First-principles data

Calculations on tetragonal Al4NP2Sb (P-4m2, No. 115) with DFT-HSE06 yield a cell volume of 152.0 Å³ and a number of atoms in the cell of 8.
With DFT-PBE, we obtain for rutile VO2 a cell volume (6 atoms) of 60.37 Å³.
Calculations on monoclinic Ba4Ca2In4NOF25 (Pm, No. 6) with DFT-r2SCAN yield a cell volume of 505.8 Å³, a number of formula units Z of 1 and a volume per atom of 13.67 Å³.
Calculations on tetragonal ThAgPO (P4/nmm, No. 129) with DFT-r2SCAN yield a cell volume of 139.7 Å³ and a number of formula units Z of 2.
Calculations on tetragonal ZrGeTe (P4/nmm, No. 129) with DFT-PBE yield a unit-cell volume of 132.0 Å³ and a number of formula units Z of 2.
With DFT-r2SCAN, we obtain for hexagonal Ce2Ta3Nb3S12 (P-62m, No. 189) a unit cell volume of 416.4 Å³ and a number of formula units Z of 1.
Calculations on trigonal CuGaO2 (P3m1, No. 156) with DFT-PBE yield a conventional cell volume (4 atoms) of 49.87 Å³.
Calculations on rhombohedral Bi2Te3 (R-3m) with HSE06+D3 yield a conventional cell volume (hexagonal axes, 15 atoms) of 519.0 Å³.